First-principles data

Within r2SCAN meta-GGA, SrAu₁₂Al₆ intermetallic [R-3m, no. 166] is found to have a volume-normalized absorption cross section of a small nanosphere in water (400–700 nm) of 17 μm²/μm³ and a volume-normalized absorption cross section of a small nanosphere in water (700–1350 nm) of 2.2 μm²/μm³.

Within r2SCAN+U+rVV10, Bi2FeF8 [C2/m] is found to have a m*_DOS (electrons) of 0.83 mₑ, an electron effective density of states (Nc) at 300 K of 1.9e+19 per cm³, a spacing of the two lowest conduction bands in the spin channel of the CBM of 0.48 eV, an effective mass (holes) of 30 mₑ, a density-of-states mass m_d* for holes of 18 mₑ and a valence-band effective DOS at 300 K of 1.9e+21 per cm³.

MgIn₂P₁₂N₂₂ [Pm, no. 6] was studied in r2SCAN meta-GGA, where its incompressibility equals 89 GPa.

magnesium palladium platinum oxide (MgPdPt₂O₆) [Cmmm, no. 65] was studied in r2SCAN + spin-orbit coupling (remark: The undoped crystal's own electrons and holes change the coefficient by 10 μV/K or more up to 10¹⁹ per cm³ at 900 K, and the second set's often at heavier doping and lower temperature too. Those values hang on the gap, and on giving electrons and holes the same relaxation time. r2SCAN usually makes a gap too narrow. HSE06 gives these bands a gap of 2.18 eV), where its Seebeck coefficient S_a of the undoped material at 600 K equals -772 μV/K, its Seebeck coefficient S_a of the undoped material at 900 K equals -587 μV/K, its Seebeck tensor component S_bb at 600 K without doping equals -697 μV/K, its Seebeck tensor component S_bb at 900 K without doping equals -585 μV/K, its c-axis Seebeck coefficient α_c (undoped, T = 600 K) equals 617 μV/K and its c-axis Seebeck coefficient α_c (undoped, T = 900 K) equals 418 μV/K.

The (110) facet of yttrium scandium oxide (YSc₃O₆) [Ia-3, no. 206] (terminated by ScO over O and Sc₂O₂, from the bulk band edges) was studied in HSE06 hybrid DFT, where its surface ionization potential equals 6.51 eV.

MgCdTeSe [Cc, no. 9] was studied in r2SCAN+rVV10 shifted to the HSE06 gap, where its principal refractive index at 589 nm (axis inclined 11° to c) equals 2.57, its RI at 589 nm (along b) equals 2.58 and its index of refraction at 47° to the a-axis for a wavelength of 589 nm equals 2.58.

Within r2SCAN+rVV10, non-crystalline arsenic-selenium (35 at.% As and 65 at.% Se) (remark: a learned potential made the glass) is found to have a phonon heat capacity C_v(100 K) in the harmonic approximation of 0.226 J/g·K, a phonon heat capacity C_v(150 K) in the harmonic approximation of 0.268 J/g·K, a phonon heat capacity C_v(200 K) in the harmonic approximation of 0.289 J/g·K, a phonon heat capacity C_v(250 K) in the harmonic approximation of 0.300 J/g·K, a phonon heat capacity C_v(300 K) in the harmonic approximation of 0.306 J/g·K and a phonon heat capacity C_v(400 K) in the harmonic approximation of 0.312 J/g·K.

V2Ru3Ir3 [R-3m] (1 + 1 superlattice) was studied in HSE06 hybrid DFT, where its mean density of states in a window of roughly ±0.4 eV centred on E_F equals 0.637 states/eV per atom.

La₃Mg intermetallic [I4/mmm, no. 139] was studied in r2SCAN meta-GGA, where its PDOS(E_F) of lanthanum 5d orbitals per eV per atom of La equals 1.22 and its PDOS(E_F) of lanthanum 4f orbitals per eV per atom of La equals 0.11.

Within r2SCAN meta-GGA, calcium titanium oxide (Ca₂Ti₃O₈) [C2/m, no. 12] (remark: without LO-TO splitting) is found to have a highest phonon wavenumber at q = 0 (without LO–TO splitting) of 698 1/cm.

Within r2SCAN+rVV10, tantalum niobium selenide (TaNb₃Se₈) [Pm, no. 6] is found to have an in-plane electron effective mass of 2.1 mₑ, a m*_DOS (electrons) of 5.5 mₑ, an electron effective density of states (Nc) at 300 K of 3.3e+20 per cm³, a spacing of the two lowest conduction bands in the spin channel of the CBM of 0.03 eV, an effective mass (holes) of 2.7 mₑ and a hole eff. mass (in-plane) of 1.9 mₑ.

Within r2SCAN meta-GGA, HfZrVN2 [R3m] is found to have a room-temperature resistivity of 38.6 μΩ-cm.